Computed values

| Formula | Symmetry | Theory | Result |
|---|---|---|---|
| K2ThPbSeS3 | Pm | PET-OMat-S (machine-learned potential) | bulk elastic modulus 34 GPa |
| GaAgMgSe3 | Cm, monoclinic | evGW0@r²SCAN | theoretical band gap 1.59 eV |
| MoRhPt | I4mm | DFT-PBEsol | lowest zone-center optical phonon frequency (negative if imaginary) 119.4 cm-1; e-ph resistivity at 300 K (I ∥ ab) 7.767 μΩ·cm; phonon-limited resistivity along the c axis at 300 K 25.88 μΩ·cm; electron-phonon interaction constant lambda 0.406; electronic mean free path at T = 300 K 7.939 nm |
| Ni2PdCu3Fe6 | P4/mmm, tetragonal | DFT-PBEsol | magnetic moment 1.43 μ_B/atom |